Calculations on Au$_{8}$GaSb$_{2}$ (No. 12) with r²SCAN yield a permittivity at 633 nm (ε1) of -15 and a permittivity at 633 nm (ε2) of 21.
Calculations on K$_{2}$TbYSe$_{4}$ (No. 10) with r2SCAN+rVV10 shifted to the HSE06 gap (remark: 4f levels left out) yield a theoretical onset above band gap of 0.78 eV, an onset of direct absorption at 10 per μm of 3.60 eV, a direct absorption at 589 nm of 0.00 per μm and an efficiency of an ideal solar cell 0.5 μm thick by direct absorption of 1.1 %.
With r2SCAN+rVV10, we obtain for C$_{5}$H$_{13}$Cl$_{3}$N$_{2}$Zn (No. 4) an electron mass (at 6° from [10−1]) of 1.0 m_e, an electron mass (along b) of 1.2 m_e and an electron mass (at 14° from [101]) of 1.3 m_e.
With r2SCAN+rVV10, we obtain for Sc$_{3}$Sb$_{2}$Te (No. 71) a states at the Fermi level of 0.37 per eV per atom.
With rev-vdW-DF2, we obtain for SrSb$_{2}$ (No. 11) a density of 5.83 g/cm³, an energy above competing phases of -18 meV/atom and a states at Fermi level of 0.17 per eV per atom.
Calculations on Cs$_{4}$PbO$_{3}$ (No. 4) with r2SCAN+rVV10 yield a mean Bader charge (Cs) of 0.77 e, a mean Bader charge (Pb) of 0.92 e and a mean Bader charge (O) of -1.33 e.
With r2SCAN+U, we obtain for SrCaMn(PO4)2 (P-1) an elastic constant (C45) of -2.1 GPa, an elastic constant (C46) of -0.4 GPa and an elastic constant (C56) of 2.2 GPa.
With r²SCAN, we obtain for Nb$_{6}$V (No. 148) a volume of 17.4 Å³/atom.
With r²SCAN, we obtain for ScMg$_{2}$ (No. 63) a shear modulus of 24 GPa and a Young's modulus of 62 GPa.
Calculations on Cs$_{3}$ReH$_{8}$ (No. 121) with r²SCAN yield a field gradient Vzz (Re) of 14.7 ×10²¹ V/m², a field gradient's asymmetry (Re) of 0.00, a quadrupole coupling size (Re) of 688 MHz and a highest NQR line (Re) of 206 MHz.
With r2SCAN+U, we obtain for UW3O11 (Pmma) a formation energy of -2.46 eV/atom.
Calculations on LaCoH$_{6}$ (No. 166) with r²SCAN yield a mean Bader charge (La) of 2.01 e, a mean Bader charge (Co) of 0.36 e and a mean Bader charge (H) of -0.39 e.
With r²SCAN, we obtain for La3Mn2C6 (P63/m) a mean Bader basin volume (La) of 21.1 Å³, a mean Bader basin volume (Mn) of 13.4 Å³ and a mean Bader basin volume (C) of 12.6 Å³.
With GGA-PBEsol, we obtain for Zn$_{6}$Se$_{5}$Te (No. 157) (remark: doubtful) a mean electronic relative permittivity of 7.595 and a long-wavelength refractive index (mean over directions) of 2.756.
Calculations on Co$_{5}$PdPt$_{2}$ (No. 139) with r²SCAN yield a theoretical band gap of 0.00 eV.
With GGA-PBEsol, we obtain for CaPt$_{2}$GaGe (No. 107) a lowest optical phonon at the zone centre (negative if imaginary) of 81.63 cm⁻¹.